Calculated properties

formula & symmetry & functional & result \\
\hline
MoWTi2Si2Ge6 & C2 & DFT (PBEsol) & conventional cell volume (24 atoms) 354.4 Å³ \\
δ-titanium hydride & - & DFT (PBEsol) & unit cell volume (Z = 4) 83.80 Å³ \\